Simulation summary

Formula  Space group  Case  Method  Maximum first-shell Te–neighbour separation r_max [angstrom]  Dilatation ΔV/V [%]
Bi1 S3 Sb3 Te3  Imm2  under an applied pressure of 4 GPa  r2SCAN meta-GGA  3.338  -7.268